Computed values

crystal  space group  theory  elastic constant (C44) [GPa]  elastic constant (C55) [GPa]  elastic constant (C66) [GPa]  elastic constant (C15) [GPa]  elastic constant (C25) [GPa]  elastic constant (C35) [GPa]
CrV$_{2}$S$_{4}$  C2/m  r²SCAN  71.3  63.6  64.0  -13.0  10.8  15.6